Calculated properties

Nb2W3 in R-3m by PET-OMAD-S (machine-learned potential) -> unit cell volume (hexagonal axes, Z = 3) 245.1 Å³, volume per atom 16.34 Å³
BaV2O6·H2O in P212121 by HSEsol -> volume of the conventional unit cell (48 atoms) 640.8 Å³
Ni3Si2 in P21/m by DFT-r2SCAN -> unit cell volume (10 atoms) 112.2 Å³, volume per atom 11.22 Å³
WMnRh2 in I4/mmm by DFT-r2SCAN -> cell volume (8 atoms) 112.8 Å³
K15MgIn15SnO32 in Cm by r2SCANh -> conventional cell volume (Z = 2) 1839 Å³, volume per atom 14.37 Å³
Y2PN in P4/mmm by DFT (LDA) -> cell volume V 71.67 Å³, number of atoms in the cell 4, volume per atom 17.92 Å³
Ac2S2Te in P-3m1 by r2SCAN+D4 -> volume of the unit cell (Z = 1) 166.2 Å³, volume per atom 33.24 Å³
A15 Nb3Ge in Pm-3n by DFT-PBEsol -> unit-cell volume 133.0 Å³, number of formula units Z 2
Ag2TeS in Cmc2_1 by OFR2 -> cell volume 383.9 Å³, number of atoms in the cell 16
Al2GaBN4 in I-4 by DFT-r2SCAN -> cell volume 149.9 Å³, number of formula units Z 2, volume per atom 9.367 Å³
Ge3Nb3O14 in P-1 by DFT-r2SCAN -> volume of the unit cell (Z = 2) 443.2 Å³
TaO2F in P4_2/mmc by PET-OMat-S (machine-learned potential) -> unit cell volume (Z = 2) 123.1 Å³
ZrSe3 in P21/m by rVV10 -> unit cell volume 198.4 Å³, number of formula units Z 2, volume per atom 24.80 Å³
WGaInO6 in P-42_1m by DFT-r2SCAN -> conventional cell volume (18 atoms) 203.6 Å³
Ba7CrNb16O48 in Pm by r2SCANh -> unit cell volume 995.8 Å³, number of formula units Z 1
Cd4STe3 in P3m1 by DFT-PBEsol -> cell volume V (8 atoms) 253.4 Å³, volume per atom 31.67 Å³
BaRhSnGe2 in I4mm by DFT-PBEsol -> conventional cell volume (10 atoms) 223.7 Å³
rock-salt InN in Fm-3m by DFT-PBE -> volume of the conventional unit cell (Z = 4) 103.6 Å³
HfNbC2 in P4/mmm by DFT-PBE -> conventional cell volume (Z = 1) 46.94 Å³
AlCuCoV in P4mm by DFT-PBEsol (remark: doubtful) -> unit cell volume (4 atoms) 47.68 Å³
ReW3Zr2 in Pmma by DFT-r2SCAN -> unit-cell volume (12 atoms) 218.6 Å³
SnHfCuO5 in Cc by r2SCAN+rVV10 -> volume of the conventional unit cell 381.1 Å³, number of atoms in the cell 32, volume per atom 11.91 Å³
Y6C3SeS2 in C2/m by rev-vdW-DF2 -> volume of the unit cell (24 atoms) 458.2 Å³, volume per atom 19.09 Å³
GaCdCuS3 in Cm by DFT-HSE06 -> unit-cell volume (Z = 2) 251.8 Å³, volume per atom 20.98 Å³
InSnTe in R-3m by DFT-r2SCAN -> cell volume V (hexagonal axes, 18 atoms) 667.6 Å³
Cs3TeBr in Cmcm by r2SCAN+rVV10 -> unit cell volume 1064 Å³, number of formula units Z 4, volume per atom 53.21 Å³
Hg6S5Se in P-4m2 by rev-vdW-DF2 -> cell volume 323.9 Å³, number of atoms in the cell 12
Ca2NiPd2 in Immm by DFT-r2SCAN -> cell volume V 200.5 Å³, number of atoms in the cell 10
Zn3Ag2Rh in P4/mmm by r2SCAN+SOC -> unit cell volume 88.77 Å³, number of atoms in the cell 6
RuLiSe3 in R-3 by vdW-DF3-opt2 -> unit cell volume (hexagonal axes) 584.9 Å³, number of formula units Z 6
In3Al3N5P in P3m1 by PET-OMat-S (machine-learned potential) -> unit-cell volume 173.3 Å³, number of atoms in the cell 12
Sc4BS3 in Cmmm by DFT-PBEsol -> cell volume V (16 atoms) 264.4 Å³